AlGa$_{2}$Mn$_{3}$ [Cmmm] / r2SCAN / volume of the unit cell (12 atoms): 168.4 Å³
alpha-Sn$_{2}$Pd / PET-OMATPES (a learned potential that was trained on r2SCAN), at its own relaxed structure and not DFT's / volume of the conventional unit cell (Z = 16): 1051 Å³
InNiNd [P$\bar{6}$2m] / r2SCAN / cell volume: 192.4 Å³ / number of formula units Z: 3 / volume per atom: 21.38 Å³
calcium selenite [R3c] / r2SCAN+U / unit cell volume (hexagonal axes, Z = 6): 438.6 Å³
AlSeCl$_{7}$ [P1] / MACE-MPA-0+D3(BJ) (machine-learned potential) / cell volume V (18 atoms): 512.9 Å³
Ba2Se2S [Cc] / r2SCAN+rVV10 / volume of the unit cell (20 atoms): 626.2 Å³
BiGa$_{2}$PO$_{8}$ [Cmmm] / LDA / volume of the conventional unit cell (Z = 2): 239.4 Å³ / volume per atom: 9.973 Å³
Rh$_{6}$PrLaB$_{4}$ [P6/mmm] / PBEsol / unit cell volume (Z = 1): 158.2 Å³
MgPbSn2O6 [R3] / LDA / volume of the unit cell (hexagonal axes, Z = 3): 376.0 Å³
PtLaGe$_{2}$ [Cmcm] / PBEsol / unit cell volume (16 atoms): 330.6 Å³
BaCa4P2Sb2Sr [I4mm] / PBEsol / unit cell volume: 705.3 Å³ / number of formula units Z: 2
palladium selenate [C2/c] / r2SCAN / volume of the conventional unit cell: 369.4 Å³ / number of atoms in the cell: 24
Tl6WO12 [R-3] / r2SCAN / unit cell volume (hexagonal axes): 778.1 Å³ / number of formula units Z: 3
SnMgTl$_{2}$Se$_{4}$ [P4$_{2}$/mcm] / r2SCAN+rVV10 / conventional cell volume: 452.0 Å³ / number of formula units Z: 2
GaMg$_{2}$O$_{4}$ [I4/mmm] / PBEsol / cell volume: 150.9 Å³ / number of formula units Z: 2
MgH$_{4}$O$_{2}$Cl$_{2}$ [C2/m] / OFR2 / unit cell volume (18 atoms): 216.5 Å³
AlInS$_{3}$ [Cm] / revPBE+D3(BJ) / unit cell volume: 197.9 Å³ / number of atoms in the cell: 10
Fe$_{4}$MnHf$_{5}$ [P4/mmm] / PBEsol / unit cell volume (Z = 1): 149.4 Å³ / volume per atom: 14.94 Å³
Pt$_{2}$ZrTaTe$_{8}$ [P2/m] / PET-MAD-S 1.6 (machine-learned potential) (remark: doubtful: it relaxed to a cell whose proportions differ from the given one's by over 8%) / unit-cell volume (Z = 1): 350.9 Å³
RbMnFeS3 [C2221] / r2SCAN+rVV10 / cell volume V (Z = 4): 572.4 Å³ / volume per atom: 23.85 Å³
Ga$_{5}$Ti$_{4}$Li$_{2}$Na [P4/nmm] / r2SCAN+rVV10 / cell volume V (24 atoms): 427.9 Å³
Hf$_{3}$As$_{4}$ [I$\bar{4}$3d] / r2SCAN / unit cell volume: 530.8 Å³ / number of atoms in the cell: 28 / volume per atom: 18.96 Å³
Rb4CuSi2O7 [P-1] / r2SCAN+U / unit-cell volume: 259.1 Å³ / number of formula units Z: 1
AlBNP [P3m1] / r2SCAN-L / unit-cell volume (Z = 1): 45.74 Å³ / volume per atom: 11.44 Å³